Computed values

1. rhombohedral C6 Ca1 Mg1 N6 O6 Sr1 (space group R3): r2SCAN+D3(BJ)-ATM hole mass (harmonic mean over directions) 2.694 m_e, highest zone-centre vibration of the computed cell 1580 cm⁻¹, energy of mixing from Ca2MgN6C6O6 and Sr2MgN6C6O6 in the R-3 structure 2.280 meV/atom
2. rhombohedral Al3 Pd1 Sr2 (space group R3̄m): r²SCAN states at the Fermi level per eV per atom of its element (Sr 4d) 0.54, states at the Fermi level per eV per atom of its element (Pd 4d) 0.21, states at the Fermi level per eV per atom of its element (Al 3p) 0.48
3. triclinic C₄₀H₂₄CuN₆O₆ (space group P1̄): r2SCAN+rVV10 bulk over shear modulus 3.21, longitudinal sound speed 4.01 km/s, transverse sound speed 1.88 km/s, mean sound speed 2.12 km/s, Debye temperature 288 K, minimum lattice thermal conductivity 0.90 W/(m K)
4. cubic Fr2 I6 Li1 Y1 (space group Fm3̄m): r2SCAN+rVV10 highest NQR line (I) 84.6 MHz
5. hexagonal Mg8 N6 Zn1 (space group P6₃/mcm): r²SCAN gap slope with pressure 38.3 meV/GPa, calculated gap slope with log volume -4.61 eV, calculated least direct gap slope with log volume -4.61 eV, hydrostatic bulk modulus 120 GPa
6. orthorhombic Au2 Ba1 Ge1 S4 (space group I222): r2SCAN+rVV10 field gradient Vzz (S) -12.5 ×10²¹ V/m², field gradient's asymmetry (S) 0.88, quadrupole coupling size (S) 21.0 MHz, highest NQR line (S) 11.8 MHz
7. TaCoNiAl5 (space group Pmm2): GGA-PBEsol bulk modulus 148 GPa
8. CoFeB glass (atomic ratio Co:Fe:B = 47:34:19): r²SCAN (remark: a learned potential made the glass) density 7.93 g/cm³
9. Ti3AlB4 (space group Pmmm): r2SCAN-L calculated band gap 0.0 eV
10. TaMn2B4 (space group Immm): r²SCAN net magnetic moment 0.7 μB/atom
11. Cu2InAlS4 (space group I-4), (101) surface, ending in Cu over S and Cu, from the bulk band edges: r²SCAN surface electron affinity 4.2 eV
12. tetragonal Co1 Na3 O2 (space group P4₂/mnm): r²SCAN shear modulus 14.3 GPa, Young's modulus 38.6 GPa, Poisson ratio 0.35, density 2.65 g/cm³, hydrostatic bulk modulus 43.5 GPa, universal anisotropy index 2.9